NiIr6Ga5 (Immm) / r2SCAN / states at the Fermi level 0.31 per eV per atom
Nb4C2SbAs (P-6m2) / r2SCAN / states at the Fermi level 0.46 per eV per atom
Y3Ir2Sn4 (C2/m) / r2SCAN / states at the Fermi level 0.41 per eV per atom
La4IrAsS2 (P2/m) / r2SCAN+rVV10 / states at the Fermi level 0.73 per eV per atom